Simulation summary

According to MS-PBEl, Mo2CrMn3 in R-3m, rhombohedral has a unit cell volume (hexagonal axes, 18 atoms) of 220.5 Å³. At the PET-OMat-S (machine-learned potential) level, Ba2WInO6 in Fm-3m, cubic shows a unit cell volume (40 atoms) of 591.9 Å³. At the r2SCAN level, MnFeNi14 in P4/mmm, tetragonal shows a unit cell volume of 172.0 Å³, a number of formula units Z of 1 and a volume per atom of 10.75 Å³. According to HISS, Nb2RuCu in P4/mmm, tetragonal has a unit cell volume (4 atoms) of 59.93 Å³. At the MS0 level, YSi2TaO8 in I-4m2, tetragonal shows a unit cell volume of 265.0 Å³ and a number of atoms in the cell of 24. According to PBEsol, sodium germanate in Cmc21, orthorhombic has a unit cell volume (Z = 4) of 334.8 Å³. According to EAM (force field), Fe2Ni3Pd4 in C2/m, monoclinic has a unit cell volume (Z = 2) of 234.3 Å³ and a volume per atom of 13.02 Å³. According to HSE06, Li2ZnSnO4 in P2/m, monoclinic has a unit cell volume of 79.44 Å³ and a number of atoms in the cell of 8. At the PBEsol level, Ag3PS4 in Pmn21 shows a unit cell volume (Z = 2) of 330.3 Å³. At the HSE06 level, SrCd3O4 in Cmmm shows a unit cell volume of 222.6 Å³ and a number of formula units Z of 2. At the r2SCAN+rVV10 level, InAl3Te4 in P63mc, hexagonal shows a unit cell volume of 517.0 Å³ and a number of formula units Z of 2. According to r2SCAN+U+rVV10, V2MoCl6 in C2/c has a unit cell volume (Z = 4) of 834.5 Å³. According to PW91, Si2GeSn in Pmm2 has a unit cell volume (4 atoms) of 98.77 Å³. According to PBE+D3, fluorite-type silica in Fm-3m, cubic has a unit cell volume (Z = 4) of 96.66 Å³ and a volume per atom of 8.055 Å³. At the PBE level, BSeF in Amm2, orthorhombic shows a unit cell volume of 161.2 Å³, a number of atoms in the cell of 6 and a volume per atom of 26.86 Å³. According to LDA, GaAl2N3 in Cmc21, orthorhombic has a unit cell volume (Z = 4) of 252.7 Å³. According to optB86b-vdW, NaCl-type indium monotelluride has a unit cell volume (8 atoms) of 241.7 Å³. At the PBEsol level, VTl2F4 in I4/mmm, tetragonal shows a unit cell volume of 234.2 Å³, a number of atoms in the cell of 14 and a volume per atom of 16.73 Å³. According to r2SCAN, BaSrAg in C2/m, monoclinic has a unit cell volume of 486.4 Å³ and a number of atoms in the cell of 12. At the r2SCAN level, SrMgSi4 in P6/mmm, hexagonal shows a unit cell volume of 117.3 Å³ and a number of atoms in the cell of 6. At the SevenNet-l3i5 (machine-learned potential) level, Pb5Ge3O8 in I4mm, tetragonal shows a unit cell volume (Z = 2) of 619.9 Å³. According to r2SCAN, TiMnPt2 in I4/mmm has a unit cell volume (8 atoms) of 119.6 Å³. According to r2SCANh, Hf15Ti7WMoO48 in Cmm2 has a unit cell volume of 1695 Å³ and a number of formula units Z of 2. At the HSE06 level, Ag2GeS2Te in Imm2, orthorhombic shows a unit cell volume of 306.7 Å³ and a number of formula units Z of 2.